First-principles data

1. Bi3TeS2 (P-3m1): r²SCAN+rVV10 solar absorptance at zero transmittance 52 %, daylight transmission at 10 nm thickness 19 %, spectral width of the hyperbolic regime 0.00 eV, mean interband ε″ (800–2500 nm) 7.5
2. Ca1 S4 Sn3 (Cmmm, no. 65): r²SCAN solar absorptance at zero transmittance 59 %, daylight transmission at 10 nm thickness 31 %, spectral width of the hyperbolic regime 0.00 eV, mean interband ε″ (800–2500 nm) 6.0